* hexagonal NaBeSb (P-6m2, hexagonal): DFT-PBEsol lowest optical phonon at the zone centre (negative if imaginary) 103.5 cm⁻¹
* hexagonal Ca2Co12Si7 (P-6, hexagonal): DFT-r2SCAN volume 12 Å³/atom
* V6Mo5Fe (Immm): DFT-r2SCAN mean field temperature 392 K
* triclinic BaGa2GeS6 (P1, triclinic): DFT-r2SCAN isochoric specific heat at 298 K 0.412 J/(g K)
* cubic CrCl3 (Pm-3m, cubic): LAK (remark: not the ground state) largest spin moment on one atom 2.844 μB; vs experiment: CrCl3 (vacancy-ordered CdCl2 type): ordered moment 3 μB (for Cr)
* rhombohedral Na3Y3PuSe8 (R-3m, rhombohedral): r2SCAN+rVV10 nearest neighbours (Pu–Se) 2.83 Å, nearest neighbours (Y–Se) 2.86 Å, nearest neighbours (Na–Se) 2.99 Å
* orthorhombic MgZr6Rh5 (Immm, orthorhombic): DFT-r2SCAN states at the Fermi level 0.65 per eV per atom
* monoclinic Ti3NbMn (C2/m, monoclinic): DFT-r2SCAN plasma frequency 1.78 eV, rms Fermi velocity 1.46 ×10⁵ m/s, resistivity times mean free path 24.6 ×10⁻¹⁶ Ω m², lowest plasma frequency 1.49 eV, highest plasma frequency 1.93 eV, resistivity times mean free path along best axis 21.8 ×10⁻¹⁶ Ω m²
* orthorhombic MnRhP2 (Pmc2_1, orthorhombic): DFT-r2SCAN plasma frequency 2.55 eV, rms Fermi velocity 2.97 ×10⁵ m/s, resistivity times mean free path 24.3 ×10⁻¹⁶ Ω m², lowest plasma frequency 2.21 eV, highest plasma frequency 2.84 eV, resistivity times mean free path along best axis 20.1 ×10⁻¹⁶ Ω m²
* monoclinic MnSnF4 (C2/c, monoclinic): r2SCAN+U log moment slope with log volume 0.01, hydrostatic bulk modulus 64.2 GPa
* a-Si22.9Y14.6O51.8N10.6: r2SCAN+rVV10 (remark: a learned potential made the glass) density 3.73 g/cm³
* monoclinic Ba2TiS4 (P2_1/m, monoclinic), S self-interstitial (S_i): DD-RSH-CAM transition level above valence band (+2/0) 0.75 eV, transition level below conduction band (+2/0) 3.25 eV, transition level above valence band (0/-2) 3.08 eV, transition level below conduction band (0/-2) 0.92 eV
* monoclinic Sc2V4O9 (P2/c, monoclinic): r2SCAN+U rms displacement along one axis at 0 K (Sc) 0.040 Å, rms displacement along one axis at 0 K (V) 0.038 Å, rms displacement along one axis at 0 K (O) 0.053 Å
* RbCeMnO4 (Imma): r2SCAN+U net moment 0.6 μB/atom
* trigonal AgGa4Al7 (P-3m1, trigonal): DFT-r2SCAN colour CIELAB (L*) 96, colour CIELAB (a*) 0.00, colour CIELAB (b*) 0.00, colour CIELAB (C*) 0.00
* monoclinic Dy2MoO6 (C2/c, monoclinic): DFT-r2SCAN (remark: 4f levels left out) theoretical band gap 2.3 eV
* triclinic Ca2TiSnSi2O10 (P-1, triclinic), substitutional Al on the Sn site (AlSn), Δμ at the growth limit of lowest defect ΔH_f: r2SCAN with HSE06 band edges formation energy with Fermi level at valence band top (charge -1) 3.06 eV
* tetragonal ZrPd6Cu (P4/mmm, tetragonal): DFT-r2SCAN energy of formation -0.5 eV/atom
* orthorhombic ScAsS3 (Pnma, orthorhombic), p-type conduction: r2SCAN+SOC (remark: The undoped crystal's own electrons and holes change the coefficient by 10 μV/K or more up to 10¹⁸ per cm³ at 900 K, and the second set's often at heavier doping and lower temperature too. Those values hang on the gap, and on giving electrons and holes the same relaxation time. r2SCAN usually makes a gap too narrow. HSE06 gives these bands a gap of 1.58 eV) highest power factor over relaxation time (300 K) 8.7 ×10¹⁰ W/(m K² s), highest power factor over relaxation time (600 K) 16 ×10¹⁰ W/(m K² s), highest power factor over relaxation time (900 K) 22 ×10¹⁰ W/(m K² s)
* amorphous SiO2/largely crystalline HfO2 with a mixed oxide layer of 50% In and 50% Nd: DFT-r2SCAN (remark: a learned potential made the glass) threshold shift -0.443 V, added thickness 2.541 Å, energy per cation from its crystalline oxide -0.016 eV
* tetragonal Sr2MgWO6 (I4/m, tetragonal), W vacancy defect (VW): r2SCAN with HSE06 band edges unpaired electrons (charge +4) 2, unpaired electrons (charge +3) 1, unpaired electrons (charge +1) 1, unpaired electrons (charge 0) 0.00, unpaired electrons (charge -2) 0.00
* GaAs, interstitial Hf diffusion, doubly positive, unpaired electrons: 2: DFT-r2SCAN (remark: The search reached its limit of time before it had tried every likely hop, so a lower path is likelier than usual; If the spin changes on the way, to 0 unpaired electrons, the barrier in r2SCAN could be as low as 0.98 eV; If the spin changes on the way, to 0 unpaired electrons, the barrier in HSE06 could be as low as 1.01 eV) migration barrier (in all three dimensions) 1.65 eV
* tetragonal AlBN2 (P-4m2, tetragonal), (110) biaxial strain, ε = -0.75%: DFT-r2SCAN volume 8 Å³/atom
* monoclinic C9H9Br2CuN2 (C2/m, monoclinic): r2SCAN+SOC r2SCAN gap with the coupling 0.32 eV